Simulation summary

formula; space group; theory; result
SrAgI2Br; C2, #5; WC; conventional cell volume (Z = 4) 693.3 Å³
InGaPAs; P3m1; PET-MAD-S 1.6 (machine-learned potential); "unit cell volume 291.4 Å³; number of formula units Z 3"